When Ga8BiAs7 (F-43m) is calculated with HSEsol, the net magnetic moment is 0.00 μB per formula unit.